Computed values

With PET-OMAD-S (machine-learned potential), we obtain for Bi3Y4As (Pm-3m) a mean linear thermal expansion coefficient at 300 K of 12.93 10⁻⁶/K, a mean Grüneisen parameter at 300 K of 1.741, a heat capacity at constant pressure at 300 K of 198.00 J/(mol K) and an entropy at 298.15 K of 342.24 J/(mol K). Calculations on rock-salt SrS (Fm-3m) with PBEsol yield a mean linear thermal expansion coefficient at 300 K of 13.32 10⁻⁶/K, a mean Grüneisen parameter at 300 K of 1.443, a heat capacity at constant pressure at 300 K of 48.08 J/(mol K) and an entropy at 298.15 K of 67.74 J/(mol K). When it is measured, the linear thermal expansion coefficient is 14 10⁻⁶/K (rock salt, 298 K), the heat capacity is 11.64 cal/(mol K) (293 K) and the standard entropy is 71.1 J/(mol K) (298 K). Calculations on NaCl-type caesium fluoride (CsF) with LDA yield a mean linear thermal expansion coefficient at 300 K of 24.93 10⁻⁶/K, a mean Grüneisen parameter at 300 K of 1.551, a heat capacity at constant pressure at 300 K of 50.04 J/(mol K) and an entropy at 298.15 K of 88.72 J/(mol K). In experiments on it, the linear thermal expansion coefficient is 31.7 10⁻⁶/K (B1, 303 to 348 K), the Grüneisen parameter is 1.49 (NaCl structure, 298 K, thermal expansion data), the heat capacity is 51.09 J/(mol K) (298 K) and the standard entropy is 92.8 J/(mol K) (298 K). With PET-OMAD-S (machine-learned potential), we obtain for elemental silver (Ag) (Fm-3m) a mean linear thermal expansion coefficient at 300 K of 17.05 10⁻⁶/K, a mean Grüneisen parameter at 300 K of 2.372, a heat capacity at constant pressure at 300 K of 25.12 J/(mol K) and an entropy at 298.15 K of 40.65 J/(mol K). In experiments on it, the linear thermal expansion coefficient is 19.2 10⁻⁶/K (298 K), the Grüneisen parameter is 2.4 (fcc, 298 K, from expansion, compressibility and heat capacity), the heat capacity is 25.3 J/(mol K) (bulk) and the standard entropy is 42.55 J/(mol K) (native silver, 298 K).